Computed values

WTa2CN2 (P3m1) was studied in SevenNet-0 (machine-learned potential), where its cell volume equals 65.83 Å³, its number of formula units Z equals 1 and its volume per atom equals 10.97 Å³.
Within DFT-PBEsol, Ga4GeSb2Te (I-42m) is found to have a unit cell volume (Z = 2) of 438.6 Å³.
Within SevenNet-0 (machine-learned potential), CsCl-type InRh is found to have a cell volume V (2 atoms) of 34.07 Å³.
AuPd5Ba8 (I-4) was studied in DFT-r2SCAN, where its conventional cell volume equals 958.4 Å³ and its number of atoms in the cell equals 28.
RuCoP (P4/nmm) was studied in DFT-r2SCAN, where its volume of the unit cell (Z = 2) equals 75.72 Å³.
Al2GaCo (Cmcm) was studied in SevenNet-l3i5 (machine-learned potential), where its cell volume V (Z = 4) equals 230.1 Å³.
Within DFT-PBEsol, SnTa2ZrC2 (R3m) is found to have a unit-cell volume (hexagonal axes, 72 atoms) of 1076 Å³.
CaFe2SiP (I4mm) was studied in r²SCAN+rVV10, where its unit-cell volume (Z = 2) equals 144.0 Å³.
Ag2CaP (Cm) was studied in PET-OMat-S (machine-learned potential), where its cell volume V (Z = 2) equals 182.4 Å³.
CuAu-ordered Ga2PAs was studied in PET-OMat-S (machine-learned potential), where its conventional cell volume equals 89.15 Å³, its number of formula units Z equals 1 and its volume per atom equals 22.29 Å³.
Within DFT-r2SCAN, Nb2Mg3O8 (C2/m) is found to have a volume of the conventional unit cell of 306.3 Å³ and a number of formula units Z of 2.
ZrSSe (P3m1) was studied in PBE+D3(BJ), where its cell volume V equals 68.84 Å³, its number of atoms in the cell equals 3 and its volume per atom equals 22.95 Å³.
ordered Ta0.5Nb0.5N (Pc) was studied in DFT-PBEsol, where its unit cell volume equals 85.22 Å³ and its number of atoms in the cell equals 8.
GaInRh2Zr2 (Amm2) was studied in DFT-PBEsol, where its volume of the unit cell equals 207.8 Å³ and its number of formula units Z equals 2.
Within r²SCAN0, Ga2SbBi (P-4m2) is found to have a cell volume V of 118.9 Å³, a number of formula units Z of 1 and a volume per atom of 29.72 Å³.
VK2I3F (Immm) was studied in r²SCAN+D3(BJ)-ATM, where its unit cell volume (Z = 2) equals 439.7 Å³.
Te7O12F4 (P1) was studied in DFT-r2SCAN, where its unit cell volume (Z = 1) equals 359.3 Å³.
Pt5NiFe (Imm2) was studied in EAM (force field), where its cell volume V equals 192.1 Å³ and its number of atoms in the cell equals 14.
Ba4Zn2Ga3 (C2/m) was studied in DFT-r2SCAN, where its volume of the unit cell (18 atoms) equals 563.9 Å³.
4H hexagonal elemental silver was studied in SCAN, where its unit cell volume equals 68.07 Å³, its number of atoms in the cell equals 4 and its volume per atom equals 17.02 Å³.
TaAgSe2 (P63/mmc) was studied in HSEsol, where its volume of the unit cell (8 atoms) equals 152.9 Å³ and its volume per atom equals 19.11 Å³.
Ti2WSi2C5 (R3m) was studied in PET-OMAD-S (machine-learned potential), where its unit-cell volume (hexagonal axes, Z = 3) equals 356.0 Å³.
Ir2Al2ZnO7 (R3m) was studied in DFT-r2SCAN, where its unit cell volume (hexagonal axes, Z = 3) equals 369.4 Å³.
VTi3C2N2 (C2/m) was studied in PET-OMat-S (machine-learned potential), where its unit cell volume (Z = 2) equals 154.3 Å³.
BaCaTi2O6 (P4mm) was studied in DFT-PBEsol, where its unit cell volume (10 atoms) equals 120.9 Å³.
Cu2F3 (R-3c) was studied in SevenNet-l3i5 (machine-learned potential), where its unit cell volume (hexagonal axes) equals 356.5 Å³, its number of atoms in the cell equals 30 and its volume per atom equals 11.88 Å³.
Within DFT-HSE06, Zn4CdSSe4 (R3m) is found to have a unit-cell volume (hexagonal axes) of 707.6 Å³, a number of formula units Z of 3 and a volume per atom of 23.59 Å³.
In2AlY6Mg3 (Immm) was studied in PET-OMat-S (machine-learned potential), where its volume of the conventional unit cell (24 atoms) equals 624.9 Å³.
Within DFT-r2SCAN, In3Ir2RhY3 (P-62m) is found to have a unit cell volume of 190.2 Å³, a number of formula units Z of 1 and a volume per atom of 21.13 Å³.
NaCsSe (P4/nmm) was studied in PET-MAD-S 1.6 (machine-learned potential), where its cell volume V (Z = 2) equals 230.4 Å³.
Within r²SCAN+rVV10, C18H15Cl3PSb (P-1) is found to have a unit cell volume (76 atoms) of 908.2 Å³ and a volume per atom of 11.95 Å³.
SnInSr2 (Fm-3m) was studied in DFT-PBEsol, where its unit-cell volume (16 atoms) equals 509.1 Å³ and its volume per atom equals 31.82 Å³.